First-principles data

crystal & symmetry & case & functional & result \\
\hline
CsCr$_3$F$_9$ & P6/mmm, No. 191 & - & r2SCAN+U & mean atoms-in-molecules (AIM) charge on Cs 0.95 e; mean atoms-in-molecules (AIM) charge on Cr 1.96 e; mean atoms-in-molecules (AIM) charge on F -0.76 e \\
Sc$_2$CuSb$_4$ & P$\bar{4}$m2, No. 115 & - & r²SCAN & ρλ figure of merit along the worst transport axis 48.8 ×10⁻¹⁶ Ω m² \\
SrCa$_2$As$_2$ & P$\bar{3}$m1, No. 164 & Mg replacing Ca, 1-in-12 replacement & HSE06 & calculated maximum bandgap in the neighbourhood of the Fermi energy 2.160 eV; calculated HOMO-LUMO energy gap ΔE$_{HL}$ 2.160 eV \\
Hg$_2$BeTe$_3$ & Cmc2$_1$, No. 36 & - & r²SCAN & calculated direct band gap 0.77 eV \\